Bi8TiF6 in P21/m, gap: HSE06, wavelength: 193, thickness: 500 | r2SCAN with independent particles and HSE06's gap, where absorption reaches 1 per μm (remark: by direct transitions alone, 0.38 eV above the indirect gap) | absorption onset (α = 1 μm⁻¹): 1.59 eV
trigonal Mg3S2Se in No. 164 | an independent-particle absorption spectrum (r2SCAN+rVV10, shifted to G0W0's gap) (remark: by direct transitions alone, 0.89 eV above the indirect gap) | absorption onset (α = 1 μm⁻¹): 4.84 eV
trigonal In2O4W in No. 164 | r2SCAN with independent particles and HSE06's gap, where absorption reaches 1 per μm (remark: by direct transitions alone, 0.47 eV above the indirect gap) | absorption onset (α = 1 μm⁻¹): 3.56 eV
rhombohedral ordered In1.5Al0.5O3 in No. 148, gap: HSE06, wavelength: 589, thickness: 500 | r2SCAN+rVV10 with independent particles and HSE06's gap, where absorption reaches 1 per μm (remark: by direct transitions alone, 0.53 eV above the indirect gap) | absorption onset (α = 1 μm⁻¹): 3.93 eV
monoclinic Cu2SSiTe3Zn in No. 8 | r2SCAN with independent particles and HSE06's gap, where absorption reaches 1 per μm (remark: by direct transitions alone, 0.30 eV above the indirect gap) | absorption onset (α = 1 μm⁻¹): 1.50 eV
trigonal Ga4Se5Zn in No. 156 | r2SCAN with independent particles and HSE06's gap, where absorption reaches 1 per μm | absorption onset (α = 1 μm⁻¹): 1.67 eV